DFT results

- YNi2Ga in Pmma: DFT-r2SCAN cell volume 128.2 Å³, number of formula units Z 2
- tetragonal Na₄Ta₂NbBiO₁₂ in I4/mmm, no. 139: MACE-MPA-0 (machine-learned potential) unit-cell volume 529.6 Å³, number of formula units Z 2